Simulation summary

[r2SCAN] Ni5Rh5Pt2 (C2/m): conventional cell volume (Z = 2) = 310.8 Å³
[PBEsol] ScTaO4 (Cmc21): conventional cell volume (24 atoms) = 302.8 Å³
[HSE06] CsDyS2 (R-3m): conventional cell volume (hexagonal axes, 12 atoms) = 349.3 Å³, volume per atom = 29.10 Å³
[PBEsol] SnSi4C5 (Cm): conventional cell volume = 225.8 Å³, number of formula units Z = 2
[PBEsol] Hg6SSe2Te3 (Pm): conventional cell volume = 370.8 Å³, number of atoms in the cell = 12
[HSE06] In2Ga2As3Sb (R3m): conventional cell volume (hexagonal axes) = 653.7 Å³, number of formula units Z = 3
[r2SCAN] yttrium beryllium carbide YBeC (P-6m2): conventional cell volume (3 atoms) = 37.08 Å³
[PET-OMat-S (machine-learned potential)] zirconium titanium oxide ZrTi3O8 (P-4m2): conventional cell volume (12 atoms) = 149.2 Å³
[r2SCAN+SOC] intermetallic TaCu2 (P63/mmc): conventional cell volume = 82.69 Å³, number of atoms in the cell = 6, volume per atom = 13.78 Å³
[MACE-MPA-0 (machine-learned potential)] C54 niobium disilicide (Fddd): conventional cell volume = 354.4 Å³, number of atoms in the cell = 24
[PBE+D3(BJ)] tungsten niobium sulfide WNbS4 (P-6m2): conventional cell volume (Z = 1) = 108.0 Å³, volume per atom = 17.99 Å³
[r2SCANh] barium magnesium cadmium oxide BaMg8Cd7O16 (P-1): conventional cell volume = 369.3 Å³, number of atoms in the cell = 32, volume per atom = 11.54 Å³
[HSE06] Mg2SiS4 (P-3m1): conventional cell volume (14 atoms) = 278.6 Å³
[HSE06+D3] Si3H2S (P21/m): conventional cell volume (Z = 2) = 214.3 Å³
[PBEsol] zinc cadmium sulfide ZnCd3S4 (I-42m): conventional cell volume = 371.0 Å³, number of formula units Z = 2
[PBE] Hf5Ga3 (P63/mcm): conventional cell volume = 316.6 Å³, number of atoms in the cell = 16
[r2SCAN] OsIr2ZnGa2Ge2 (Pnn2): conventional cell volume (32 atoms) = 482.9 Å³
[r2SCAN] potassium lithium thallium antimonide KLiTlSb (R3m): conventional cell volume (hexagonal axes, Z = 3) = 389.1 Å³
[r2SCAN] B2 ruthenium monoaluminide (Pm-3m): conventional cell volume (Z = 1) = 26.52 Å³, volume per atom = 13.26 Å³
[MACE-MPA-0 (machine-learned potential)] manganese indium gallium nitride Mn6InGaN2 (P4/mmm): conventional cell volume = 117.5 Å³, number of formula units Z = 1
[SG4] Cd2SnSiBi4 (I-42m): conventional cell volume = 562.4 Å³, number of formula units Z = 2, volume per atom = 35.15 Å³
[PBEsol] LiGeNO (R3m): conventional cell volume (hexagonal axes, 12 atoms) = 128.7 Å³
[r2SCAN+rVV10] CaNi4Zn (Cmmm): conventional cell volume (12 atoms) = 164.3 Å³, volume per atom = 13.69 Å³
[r2SCAN] U2O3(AsO4)(PO4) (I-4m2): conventional cell volume = 579.0 Å³, number of formula units Z = 2
[PBEsol] intermetallic Ta2W3Nb2 (R-3m): conventional cell volume (hexagonal axes, 21 atoms) = 348.5 Å³, volume per atom = 16.60 Å³
[HSE06] Ga3AlN2P2 (Cmm2): conventional cell volume = 244.8 Å³, number of formula units Z = 2
[BLYP] indium(II) telluride (Fm-3m): conventional cell volume (8 atoms) = 274.0 Å³, volume per atom = 34.25 Å³
[r2SCAN] scandium gallium oxide Sc6Ga2O (Fm-3m): conventional cell volume (Z = 4) = 671.3 Å³, volume per atom = 18.65 Å³
[r2SCAN] barium niobium oxide Ba3Nb10O20 (P2/m): conventional cell volume (Z = 1) = 422.7 Å³, volume per atom = 12.81 Å³
[HSE06] SbAuNiSn (P3m1): conventional cell volume (Z = 1) = 78.94 Å³, volume per atom = 19.73 Å³
[PET-OMat-S (machine-learned potential)] manganese iron silicide MnFe2Si (P4/mmm): conventional cell volume (4 atoms) = 45.95 Å³
[PBEsol] magnesium zinc selenide MgZn3Se4 (P-43m): conventional cell volume = 185.8 Å³, number of formula units Z = 1